Calculated properties

| Formula | Symmetry | Theory | Result |
|---|---|---|---|
| monoclinic CuMn3Cl8 | C2/m | r2SCAN+U+rVV10 | E_above_hull 22 meV atom⁻¹; mass density 3.19 g cm⁻³ |
| Y(SeO3)2 | P21/c | r2SCAN meta-GGA | E_above_hull 86 meV atom⁻¹; energy of cohesion 4.54 eV atom⁻¹; mass density 4.35 g cm⁻³ |
| Ba4Mg3Au2 | C2/m | r2SCAN meta-GGA | E_above_hull 53 meV atom⁻¹; energy of cohesion 2.61 eV atom⁻¹; mass density 5.19 g cm⁻³; formation energy with SOC -0.375 eV atom⁻¹ |
| TlVHCl6 | P1 | r2SCAN+U+rVV10 | E_above_hull 66 meV atom⁻¹; mass density 3.40 g cm⁻³; formation energy with SOC -1.037 eV atom⁻¹ |